DFT results

TiNi9Sn2 (P4/mmm) by DFT-r2SCAN -> stiffness coefficient c<sub>11</sub> 275 GPa, stiffness coefficient c<sub>12</sub> 157 GPa, stiffness coefficient c<sub>13</sub> 155 GPa, stiffness coefficient c<sub>33</sub> 273 GPa, stiffness coefficient c<sub>44</sub> 118 GPa, stiffness coefficient c<sub>66</sub> 118 GPa
Sc<sub>3</sub>AsTe<sub>2</sub> (C2/m) by DFT-r2SCAN -> stiffness coefficient c<sub>11</sub> 128 GPa, stiffness coefficient c<sub>12</sub> 39.2 GPa, stiffness coefficient c<sub>13</sub> 48.4 GPa, stiffness coefficient c<sub>22</sub> 129 GPa, stiffness coefficient c<sub>23</sub> 49.5 GPa, stiffness coefficient c<sub>33</sub> 119 GPa
Li<sub>2</sub>GeF<sub>6</sub> (P321) by DFT-r2SCAN -> stiffness coefficient c<sub>11</sub> 100 GPa, stiffness coefficient c<sub>12</sub> 35.6 GPa, stiffness coefficient c<sub>13</sub> 27.5 GPa, stiffness coefficient c<sub>33</sub> 75.2 GPa, stiffness coefficient c<sub>44</sub> 24.6 GPa, stiffness coefficient c<sub>14</sub> 1.2 GPa
Y<sub>4</sub>GaGe<sub>3</sub> (Pmm2) by DFT-r2SCAN -> stiffness coefficient c<sub>44</sub> 55.0 GPa, stiffness coefficient c<sub>55</sub> 42.3 GPa, stiffness coefficient c<sub>66</sub> 90.7 GPa
Hf<sub>2</sub>TiSi<sub>2</sub> (P4/mbm) by DFT-r2SCAN -> stiffness coefficient c<sub>11</sub> 286 GPa, stiffness coefficient c<sub>12</sub> 80.4 GPa, stiffness coefficient c<sub>13</sub> 96.8 GPa, stiffness coefficient c<sub>33</sub> 242 GPa, stiffness coefficient c<sub>44</sub> 137 GPa, stiffness coefficient c<sub>66</sub> 96.9 GPa
ZrPt<sub>5</sub>Sb (P4/mmm) by DFT-r2SCAN -> stiffness coefficient c<sub>11</sub> 258 GPa, stiffness coefficient c<sub>12</sub> 175 GPa, stiffness coefficient c<sub>13</sub> 148 GPa, stiffness coefficient c<sub>33</sub> 269 GPa, stiffness coefficient c<sub>44</sub> 38.0 GPa, stiffness coefficient c<sub>66</sub> 108 GPa
WO(PO<sub>4</sub>) (P2<sub>1</sub>2<sub>1</sub>2<sub>1</sub>) by r²SCAN+U and HSE06 -> stiffness coefficient c<sub>44</sub> 57.1 GPa, stiffness coefficient c<sub>55</sub> 52.0 GPa, stiffness coefficient c<sub>66</sub> 71.4 GPa
CoW<sub>2</sub>Cl<sub>10</sub> (Cc) by r²SCAN+U+rVV10 -> stiffness coefficient c<sub>11</sub> 36.1 GPa, stiffness coefficient c<sub>12</sub> 11.7 GPa, stiffness coefficient c<sub>13</sub> 5.6 GPa, stiffness coefficient c<sub>22</sub> 55.9 GPa, stiffness coefficient c<sub>23</sub> 6.6 GPa, stiffness coefficient c<sub>33</sub> 25.9 GPa